Computed values

With rMS-RPBEl, we obtain for SbSe2 [C2/m] (constrained to the AsSe2 lattice) (remark: doubtful: the cell's symmetry or starting geometry may have kept it from a lower structure) a mean electron effective mass of 0.25 electron masses.

With HSE06, we obtain for LaNaOS [P4/nmm] a mean electron effective mass of 0.46 electron masses.

Calculations on MgAg2SnSSe3 [Cm] with r2SCAN yield a mean electron effective mass of 0.13 electron masses.

With HSE06+D3, we obtain for C6H18AlCl3N2 [Pnma] a mean electron effective mass of 1.15 electron masses.

Calculations on KCoRhCl6 [C2] with r²SCAN+U+rVV10 yield a mean electron effective mass of 7.20 electron masses.

Calculations on GeSi2As3 [C2/m] with r²SCAN+rVV10 yield a mean electron effective mass of 0.35 electron masses.

With PBEsol, we obtain for TlInTiF6 [Cm] (remark: doubtful) a mean electron effective mass of 4.22 electron masses.

With r²SCAN+rVV10, we obtain for LiNd5Se8 [I-4] a mean electron effective mass of 0.60 electron masses.